First-principles data

Within HSE, a Fe substitutional on Ga (Fe(Ga)) in β-Ga2O3 (#12) (4i site at (0.34, 0, 0.19)) is found to have a zero-phonon line for hole capture in charge state -1 of 3.66 eV, a reorganization energy for hole capture by the q = -1 defect of 0.99 eV, an average phonon energy ⟨ħω⟩ for hole trapping at a defect of charge -1 of 71 meV, a Huang–Rhys factor (lower bound) for hole capture in the -1 charge state of 13.9, a classical energy barrier for hole capture by multiphonon emission at charge -1 of 1.79 eV and a luminescence band maximum for radiative capture of a hole by the defect with charge -1 of 2.67 eV.
Cs2KRhCl6(110) (#225) (d_slab = 14.9 Å) was studied in SG4, where its surface ionization potential equals 5.11 eV.
Within MACE-MPA-0 (machine-learned potential), V4AuAlC2 (#187) is found to have a GH of 82.97 GPa, an E_Hill of 215.8 GPa, a stiffness matrix element C11 of 296.5 GPa, a stiffness matrix element C12 of 124.2 GPa, a stiffness matrix element C13 of 119.6 GPa and a stiffness matrix element C33 of 302.6 GPa.
Sc3Si2 (#127) was studied in r²SCAN, where its NN Si–Si separation equals 2.42 Å and its distance between the nearest scandium and silicon atoms equals 2.79 Å.
Within r2SCAN + spin-orbit coupling, free holes in BaAgScSe2S (#63) is found to have a thermopower S with 1e+18 carriers/cm³ at 900 K of 632 μV K⁻¹, a thermopower S with 1e+19 carriers/cm³ at 900 K of 437 μV K⁻¹, a thermopower S with 1e+20 carriers/cm³ at 900 K of 252 μV K⁻¹ and a thermopower S with 1e+21 carriers/cm³ at 900 K of 114 μV K⁻¹.
Within r²SCAN, La12Co7Al (#148) is found to have an average Bader volume per La atom of 32.4 Å3, an average Bader volume per Co atom of 22.0 Å3 and an average Bader volume per Al atom of 8.9 Å3.
Within r2SCAN+U+rVV10, TlCoIrCl6 (#5) is found to have a convex hull distance ΔE_hull of 38 meV/atom, a calculated density of 4.71 g/cm^3 and an energy of formation including the spin-orbit interaction of -0.874 eV/atom.
Within r²SCAN, Mg4Sn3S7 (Imm2) (at 1.5 GPa) is found to have a calculated lowest direct bandgap of 0.832 eV.
CuI2Br4 (P1) was studied in r2SCAN+rVV10, where its distance between the nearest copper and bromine atoms equals 2.32 Å and its distance between the nearest iodine and bromine atoms equals 2.55 Å.
C9H9N3O4 (#2) was studied in r2SCAN+rVV10, where its second-order elastic constant C24 equals -2.3 GPa, its second-order elastic constant C25 equals -2.4 GPa, its second-order elastic constant C26 equals -1.4 GPa, its second-order elastic constant C34 equals 0.4 GPa, its second-order elastic constant C35 equals -11.2 GPa and its second-order elastic constant C36 equals -0.7 GPa.
Co5Ge (#65) was studied in GGA-PBEsol, where its current-weighted carrier mean free path ℓ (300 K) equals 11 nm and its current spin polarization (majority spin positive) equals 76 %.
Fe2Pt8Ga (#12) was studied in r²SCAN, where its size of the spin moment per iron atom with spin-orbit interaction included equals 3.42 Bohr magnetons and its spin contribution to the total magnetic moment with SOC equals 8.37 μB per formula unit.
CuHf2Sb3 (P-4m2) was studied in HSE12+SOC, where its calculated band gap equals 0.00 eV.
MgTiAuZn (#216) was studied in r²SCAN, where its ratio of absorption cross-section to particle volume for a small sphere suspended in water at wavelengths of 400 to 700 nm equals 19 μm²/μm³ and its ratio of absorption cross-section to particle volume for a small sphere suspended in water at wavelengths of 700 to 1350 nm equals 6.2 μm²/μm³.
Ag3In2SbSe6 (#164) was studied in r²SCAN, where its DOS at EF with SOC equals 0.14 per eV per atom.
Within r2SCAN+rVV10, RbPdPbBi (#160) is found to have an average volume per atom of 32.7 Å³ per atom.
Within HSE, La2Ce2O7 (Fd-3m) is found to have a calculated lowest direct bandgap of 4.01 eV and a bandgap calculated with spin–orbit coupling (SOC) of 3.94 eV.
La2Lu2Si2O (#139) was studied in r²SCAN, where its average volume per atom equals 23.1 Å³ per atom.
Within r2SCAN+U, Ti3VSb2(PO4)6 (#146) is found to have a size of the spin moment per vanadium atom with spin-orbit interaction included of 2.24 Bohr magnetons and a spin contribution to the total magnetic moment with SOC of 1.00 μB per formula unit.
Within r²SCAN, Nb3Si (#82) is found to have a mean force-constant self-term for Nb of 172 N/m and a mean force-constant self-term for Si of 204 N/m.
Ba3CeTiS6 (#167) was studied in r2SCAN+rVV10, where its saturation magnetization equals 0.040 T.
Mg2MnSc2S6 (#12) was studied in r2SCAN and HSE06, where its electronic contribution to the dielectric constant equals 5.88, its lattice contribution to the static dielectric constant equals 12.1, its index of refraction equals 2.43, its optical anisotropy Δn equals 0.152, its below-gap reflectance equals 0.173 and its electronic part of the polarisability (αel) equals 31.6 Å³ per formula unit.
Within HSE, Al5B2P2Sb5 (#160) (in the unit cell of Al5B2P2As5) is found to have a calculated band gap of 0.00 eV.
NiCoSe3 (#36) was studied in r²SCAN, where its calculated band gap equals 0.00 eV.
Fe13Si2(100) (#12) (d_slab = 11.3 Å) was studied in GGA-PBEsol, where its WF equals 4.44 eV.
Within r2SCAN+rVV10, Tl2PbHgO2 (#11) is found to have an electron effective mass along b of 0.12 mₑ, an electron effective mass along [101] of 0.40 mₑ and an electron effective mass along [10−1] of 0.46 mₑ.
YRh2Ir3 (#191) was studied in r²SCAN, where its bare Drude plasma energy equals 5.59 eV, its lowest of the three principal unscreened plasma energies equals 5.30 eV, its lowest-energy plasmon equals 9.54 eV, its plasmonic quality factor −ε1/ε2 at 633 nm equals 0.49, its solar absorptance of an opaque sample equals 29 % and its visible light transmittance of a 10 nm film equals 18 %.
Ag3InCu2Sn2 (#38) was studied in GGA-PBEsol, where its minimum optical phonon frequency ω_min at the Γ point (imaginary modes negative) equals 45.36 cm^-1.
Within r²SCAN, PdOs2O6 (#71) is found to have a modulus of rigidity of 106 GPa and a Young's modulus (Y) of 276 GPa.
Within r²SCAN, DyNi4B (#191) is found to have a superconducting Tc at mu* = 0.10 in the absence of 4f moments of 0.00 K and a superconducting Tc at mu* = 0.16 in the absence of 4f moments of 0.00 K.
RuCoGa2(110) (#225) (d_slab = 4.1 Å) was studied in PBEsol+SOC, where its calculated band gap equals 0.00 eV.
Sr2AgGa (#123) was studied in r²SCAN, where its ratio of absorption cross-section to particle volume for a small sphere suspended in water at wavelengths of 400 to 700 nm equals 35 μm²/μm³ and its ratio of absorption cross-section to particle volume for a small sphere suspended in water at wavelengths of 700 to 1350 nm equals 8.3 μm²/μm³.